Simulation summary

Task: estimate the EAM (force field) result for orthorhombic intermetallic Ni₂AgCu₅ (space group No. 25) (-2% strain applied along the [100] axis).
Answer: strain energy per atom 1.640 meV atom⁻¹ and uniaxial stress (tension positive) -2.279 GPa

Task: estimate the r2SCAN+rVV10 result for monoclinic IrH₂F₆ (space group No. 14).
Answer: magnetic moment 0.0 μ_B/atom